First-principles data

We ran PET-OMat-S (machine-learned potential) on ZrTi3O8 in Immm and found that its unit cell volume is 270.8 Å³ and its number of formula units Z is 2.
We ran r²SCAN on Ba3CaSe4 in P4/mmm and found that its volume of the conventional unit cell is 275.2 Å³ and its number of formula units Z is 1.